At the DFT (r2SCAN) level, orthorhombic BaCuAl2 (Cmcm) shows an energy above hull of 0.0 meV/atom, a cohesive energy of 3.60 eV/atom, a states at Fermi level of 0.47 per eV per atom, an unenhanced Sommerfeld coefficient of 4.44 mJ/(mol K²) and a density of 4.45 g/cm³. At the DFT (r2SCAN) level, D022 vanadium trialuminide (VAl3) shows a heat capacity at constant pressure at 300 K of 86.8 J/(mol K), a specific heat at 300 K of 0.657 J/(g K) and an electrons part of heat capacity of 0.4 J/(mol K). At the a learned potential, harmonic, at constant volume, on a structure that the potential relaxed and DFT didn't level, tetragonal Sc2TaRu4Ge (P4/mmm) (element: Ge) shows a harmonic heat capacity at 298 K by a learned potential of 184.8 J/(mol K). At the a learned potential, harmonic, on a structure that the potential relaxed and DFT didn't level, monoclinic CsSc10Hf4Te24 (C2/m) (element: Cs) shows a ratio of the lowest phonon gap's upper edge to its lower (1 if there is no gap) by a learned potential of 1.06, a zero-point energy by a learned potential of 23.0 meV per atom, a vibrational entropy at 298 K by a learned potential of 1630 J/(mol K) and a mean frequency of Cs's vibrations by a learned potential of 45 cm⁻¹. At the r²SCAN+rVV10 level, glassy As10Ge15Se29Te46 (remark: a learned potential made the glass) shows a vibrational entropy at 300 K of 5.46 k_B per atom and a zero-point energy of 22.7 meV/atom. According to r²SCAN+rVV10, rhombohedral Au2Sb3 (R-3m) has an energy above hull of 35 meV/atom, a cohesive energy of 3.22 eV/atom, a states at Fermi level of 0.50 per eV per atom, an unenhanced Sommerfeld coefficient of 5.85 mJ/(mol K²), a density of 10.54 g/cm³ and a formation energy with spin-orbit coupling of -0.028 eV/atom. At the DFT (r2SCAN) level, tetragonal CsAg2CeF8 (I422) shows an energy above hull of 46 meV/atom, a cohesive energy of 4.15 eV/atom, a states at Fermi level of 0.75 per eV per atom, an unenhanced Sommerfeld coefficient of 21.2 mJ/(mol K²) and a density of 5.08 g/cm³. At the DFT (r2SCAN) level, tetragonal CaMnSn (P4/nmm) shows a vibrational entropy (50 K) of 12.3 J/(mol K), a vibrational entropy (100 K) of 39.9 J/(mol K), a vibrational entropy (200 K) of 83.1 J/(mol K), a vibrational entropy (298 K) of 111.0 J/(mol K), a vibrational entropy (600 K) of 162.3 J/(mol K) and a vibrational entropy (1000 K) of 200.1 J/(mol K).